Computed values

compound	space group	theory	result
Ti2PtSi2	Immm, No. 71	HSEsol	unit cell volume 145.2 Å³; number of formula units Z 2
MgSn	P4/mmm, No. 123	PBEsol	cell volume V (Z = 1) 46.42 Å³; volume per atom 23.21 Å³
Ta3Al2C	P4132, No. 213	r2SCAN	volume of the unit cell (24 atoms) 351.6 Å³
AgIr2Cu	P4/mmm, No. 123	HSEsol	cell volume (4 atoms) 55.88 Å³; volume per atom 13.97 Å³
Dy3NiSi2	Pnma, No. 62	r2SCAN	unit cell volume 518.4 Å³; number of formula units Z 4; volume per atom 21.60 Å³
CsYAu4	P6/mmm	r2SCAN	cell volume (6 atoms) 169.1 Å³
NiPtGe2	P21/m, No. 11	r2SCAN	volume of the conventional unit cell (8 atoms) 119.2 Å³
AlB5As6	P-6m2, No. 187	PBE+D3(BJ)	unit cell volume 228.4 Å³; number of formula units Z 1; volume per atom 19.03 Å³
NiS2	P21/c	r²SCAN+rVV10	unit-cell volume (Z = 2) 98.76 Å³; volume per atom 16.46 Å³
Ca2Au3	P-3m1	WC	volume of the conventional unit cell (5 atoms) 120.1 Å³
Nb2CSe2	P63mc, No. 186	r²SCAN+rVV10	cell volume V 172.0 Å³; number of atoms in the cell 10; volume per atom 17.20 Å³
Y2SiSe	I41/amd, No. 141	r2SCAN	unit cell volume (16 atoms) 395.3 Å³
Cd2GeSiP4	I-4	r2SCAN	unit cell volume 349.3 Å³; number of formula units Z 2
Li2Sn	Fm-3m	vdW-DF-C09	unit cell volume (12 atoms) 280.9 Å³; volume per atom 23.41 Å³
Cs2MgI2Cl2	I4/mmm, No. 139	SCAN+rVV10	cell volume (Z = 2) 505.3 Å³
MoSi3C4	Cm, No. 8	PBEsol	volume of the unit cell 175.9 Å³; number of atoms in the cell 16
HfZrAu2	Pmmm, No. 47	r2SCAN	volume of the unit cell 77.35 Å³; number of formula units Z 1; volume per atom 19.34 Å³
SrSnWO6	P312, No. 149	MACE-MPA-0 (machine-learned potential)	volume of the unit cell 137.0 Å³; number of atoms in the cell 9
CsBe5Hf6AsTe6	P-62m	r²SCAN+rVV10	volume of the unit cell (19 atoms) 489.8 Å³
Sc2Al3SiGe	Cm	r2SCAN	unit cell volume 241.6 Å³; number of atoms in the cell 14; volume per atom 17.26 Å³
TaIr2In	Fm-3m, No. 225	HSE06	unit cell volume (Z = 4) 263.3 Å³; volume per atom 16.45 Å³
epsilon-iron monosilicide	P213, No. 198	MACE-MPA-0 (machine-learned potential)	cell volume 85.96 Å³; number of formula units Z 4
Lu3ZnC	Pm-3m, No. 221	PBEsol	unit cell volume (5 atoms) 102.1 Å³; volume per atom 20.42 Å³
HT-clinoenstatite magnesium metasilicate	-	r2SCAN	unit cell volume (40 atoms) 430.4 Å³